With DFT-r2SCAN, we obtain for WMo3 in P4/mmm a volume-specific absorption cross-section σ_abs/V of a small sphere in H₂O (400–700 nm) of 9.1 μm²/μm³ and a volume-specific absorption cross-section σ_abs/V of a small sphere in H₂O (700–1350 nm) of 4.8 μm²/μm³.
With DFT-r2SCAN, we obtain for Rb2TlScF6 in R-3, #148 an n-type DOS effective mass of 2.6 m_e, an effective DOS Nc (T = 300 K) of 1.1e+20 cm^-3, a gap to the next-higher conduction band of 0.67 eV, a hole effective mass mp* of 1.9 m_e, a mh* (DOS) of 4.1 m_e and an effective valence band density of states (300 K) of 2e+20 cm^-3.
Calculations on Na3NbS4 in Fdd2 with DFT-r2SCAN yield a me* of 1.60 m_e.
With r2SCAN+rVV10 with HSE06 band edges, we obtain for Cd vacancy in Cd2SeS in P-4m2 a ZPL of the conduction-band-to-defect transition (initial charge state -1) of 0.63 eV, an E_rel (e⁻ capture at q = -1) of 0.52 eV, an average phonon energy for electron capture in charge state -1 of 14 meV, a lower bound on the HR factor for electron capture at charge -1 of 36.8 and a classical barrier height Eb for radiationless electron capture at defect charge -1 of 0.01 eV.
Calculations on WRhPt4 in Pmmm, #47 with DFT-r2SCAN yield a 11 component of the elastic stiffness tensor in Voigt notation of 466 GPa, a 12 component of the elastic stiffness tensor in Voigt notation of 233 GPa, a 13 component of the elastic stiffness tensor in Voigt notation of 154 GPa, a 22 component of the elastic stiffness tensor in Voigt notation of 416 GPa, a 23 component of the elastic stiffness tensor in Voigt notation of 223 GPa and a 33 component of the elastic stiffness tensor in Voigt notation of 474 GPa.
Calculations on AlTi2VO6 in P1, #1 with r2SCAN+U yield a principal component of the electric field gradient at the aluminum site of -0.25 ×10²¹ V/m², an Al quadrupolar asymmetry parameter ηQ of 0.94, an absolute value of eQV_zz/h at the aluminum nucleus of 0.870 MHz, an Al NQR frequency ν_NQR (highest line) of 0.232 MHz, a principal component of the electric field gradient at the vanadium site of 0.42 ×10²¹ V/m² and a V quadrupolar asymmetry parameter ηQ of 0.28.
With r2SCAN+D3(BJ), we obtain for Ga4TeS3 in C2/m, #12 (50% unlike-species pairs, P1 ordering) (remark: doubtful: it includes the strain energy of another functional's geometry) a ΔEf of -0.70 eV/atom.
Calculations on ZrNi2Ga4 in Pnma, #62 with DFT-r2SCAN yield a ρλ figure of merit along the worst transport axis of 90.0 ×10⁻¹⁶ Ω m².
With r2SCAN+rVV10, we obtain for cubic Si(100) with a tetragonal ZnGa2Se4(001) overlayer, lattice match 2 a shortest distance across the interface of 2.33 Å.
With r2SCAN+U, we obtain for MoSiP3O11 in R-3c, #167 an average on-site harmonic force constant for molybdenum of 390 N/m, an average on-site harmonic force constant for silicon of 778 N/m, an average on-site harmonic force constant for phosphorus of 1041 N/m and an average on-site harmonic force constant for oxygen of 406 N/m.
With DFT-r2SCAN, we obtain for Ba2AuSi2 in C2/m (remark: metallic, and in good metals electrons carry most of the heat) a B/G of 1.74, a longitudinal wave velocity of 3.52 km s⁻¹, a transverse speed of sound of 2.01 km s⁻¹, a Debye velocity of 2.23 km s⁻¹, a Debye temp. of 216 K and a theoretical minimum κL of 0.45 W/m-K.
With DFT-r2SCAN, we obtain for Cu7Ag in Fmmm, #69 a ħω_p (intraband, unscreened) of 8.79 eV, a minimum Drude plasma frequency over polarization directions of 8.64 eV, a localised surface plasmon Q factor (−ε1/ε2) for 633 nm light of 1.3, an αs (opaque sample) of 19 %, a VLT (10 nm film) of 41 % and a width of the hyperbolic frequency range of 0.00 eV.
Calculations on Ba2GeSbSe5 in Cmc21, #36 with DFT-HSE06 yield a calculated E_gap of 0.00 eV.
Calculations on La2CoSnO6 in P21/c with r2SCAN+U yield a n(La 5d) per atom summed over filled states of 1.1, an occupied La 5d band center relative to the valence band maximum of -3.08 eV, a n(La 4f) per atom summed over filled states of 0.2, an occupied La 4f band center relative to the valence band maximum of -2.21 eV, a n(Co 3d) per atom summed over filled states of 7.2 and an occupied Co 3d band center relative to the valence band maximum of -2.52 eV.
With r2SCAN+rVV10 shifted to the HSE06 gap, we obtain for C6H7ClO4S in P212121, #19 an optical absorption edge at 1 μm⁻¹ (direct transitions only) of 5.56 eV, a calculated onset–gap separation (E_onset − E_gap) of 0.11 eV, an optical absorption edge at 10 μm⁻¹ (direct transitions only) of 5.66 eV, an α_dir(589 nm) of 0.00 per μm and an ideal solar conversion efficiency of a 0.5 micron thick PV cell without phonon-assisted absorption of 0.0 %.
Calculations on ErHO in F-43m with DFT-r2SCAN yield an energy separation ΔE to the next valence band of 2.41 eV.